DFT results

At the r²SCAN level, Sc5Sb4Se (Immm, No. 71) shows a closest Sc–Se contact distance of 2.84 angstrom and a closest Sc–Sb contact distance of 2.89 angstrom.
According to r²SCAN+rVV10, NpS4Cl4 (C2/m) has a first-neighbor distance r(S–S) of 1.88 angstrom and a closest Np–Cl contact distance of 2.49 angstrom.
According to r²SCAN, Sr3Ga4Sn2 (C2/m, No. 12) has a first-neighbor distance r(Ga–Ga) of 2.46 angstrom, a closest Ga–Sn contact distance of 2.66 angstrom and a closest Sr–Ga contact distance of 3.33 angstrom.
According to r²SCAN, PtAu2Zn8 (C2/m, No. 12) has a first-neighbor distance r(Zn–Zn) of 2.55 angstrom, a closest Pt–Zn contact distance of 2.58 angstrom and a closest Au–Zn contact distance of 2.68 angstrom.
At the r²SCAN level, Sc2Pt2Al3Ge (Cm, No. 8) shows a closest Pt–Al contact distance of 2.49 angstrom, a closest Pt–Ge contact distance of 2.57 angstrom and a closest Sc–Pt contact distance of 2.74 angstrom.
At the r²SCAN level, perovskite-type PrRh3B shows a closest Rh–B contact distance of 2.12 angstrom and a closest Pr–Rh contact distance of 3.00 angstrom.
At the r²SCAN level, SrZnAl (Pnma, No. 62) shows a closest Zn–Al contact distance of 2.70 angstrom and a closest Sr–Zn contact distance of 3.23 angstrom.
At the r²SCAN level, Na2BiInS4 (P2/m, No. 10) shows a closest In–S contact distance of 2.67 angstrom, a closest Bi–S contact distance of 2.81 angstrom and a closest Na–S contact distance of 2.85 angstrom.
According to r²SCAN, orthorhombic gadolinium indate has a closest In–O contact distance of 2.14 angstrom and a closest Gd–O contact distance of 2.26 angstrom.
At the r²SCAN+rVV10 level, BaLa2P (R-3m) shows a closest La–P contact distance of 2.93 angstrom and a first-neighbor distance r(Ba–Ba) of 4.17 angstrom.
At the r²SCAN level, CaTiSb(PO4)3 (R3c, No. 161) shows a closest P–O contact distance of 1.51 angstrom, a closest Ti–O contact distance of 1.89 angstrom, a closest Sb–O contact distance of 1.97 angstrom and a closest Ca–O contact distance of 2.39 angstrom.
At the r²SCAN level, calcium dodecahydro-closo-dodecaborate (CaB12H12) (C2/c, No. 15) shows a closest B–H contact distance of 1.19 angstrom and a closest Ca–H contact distance of 2.33 angstrom.
According to r²SCAN, W2SiP (P4mm, No. 99) has a closest W–P contact distance of 2.50 angstrom and a closest W–Si contact distance of 2.51 angstrom.
According to r²SCAN, MgPd4Sn2 (R-3m) has a closest Pd–Sn contact distance of 2.68 angstrom and a closest Mg–Pd contact distance of 2.73 angstrom.
At the r²SCAN level, Sr2Pt6GeAs (C2/m, No. 12) shows a closest Pt–As contact distance of 2.48 angstrom, a closest Pt–Ge contact distance of 2.48 angstrom and a closest Sr–Pt contact distance of 3.11 angstrom.
At the r²SCAN+rVV10 level, Tl2HfCl2F4 (C2/m, No. 12) shows a closest Hf–F contact distance of 1.99 angstrom, a closest Hf–Cl contact distance of 2.49 angstrom and a closest Tl–F contact distance of 2.82 angstrom.
According to r²SCAN+rVV10, Cs3Dy2YS6 (C2/m, No. 12) has a closest Dy–S contact distance of 2.76 angstrom, a closest Y–S contact distance of 2.77 angstrom and a closest Cs–S contact distance of 3.45 angstrom.
At the r²SCAN level, SrMgAg4Sn2 (R-3m, No. 166) shows a closest Mg–Ag contact distance of 2.67 angstrom, a closest Ag–Sn contact distance of 2.78 angstrom and a closest Sr–Ag contact distance of 3.35 angstrom.
At the r²SCAN+U level, Ti4VO8 (P1) shows a closest Ti–O contact distance of 1.80 angstrom and a closest V–O contact distance of 2.04 angstrom.
According to r²SCAN+U, Ni(BF4)F (C2/c, No. 15) has a closest B–F contact distance of 1.40 angstrom and a closest Ni–F contact distance of 1.90 angstrom.
According to r²SCAN, K2Mg2Nb4O13 (C2/m, No. 12) has a closest Nb–O contact distance of 1.80 angstrom, a closest Mg–O contact distance of 1.99 angstrom and a closest K–O contact distance of 2.72 angstrom.
According to r²SCAN+rVV10, Cs3BiPu2Te6 (C2/m) has a closest Pu–Te contact distance of 3.16 angstrom, a closest Bi–Te contact distance of 3.17 angstrom and a closest Cs–Te contact distance of 3.79 angstrom.
At the r²SCAN+U level, Na3Cu(AsO4)(CO3) (P2_1/m, No. 11) shows a closest C–O contact distance of 1.27 angstrom, a closest As–O contact distance of 1.66 angstrom, a closest Cu–O contact distance of 1.96 angstrom and a closest Na–O contact distance of 2.23 angstrom.
At the r²SCAN level, SrLa2Sn2 (P4/mbm, No. 127) shows a first-neighbor distance r(Sn–Sn) of 2.89 angstrom, a closest Sr–Sn contact distance of 3.39 angstrom and a closest La–Sn contact distance of 3.42 angstrom.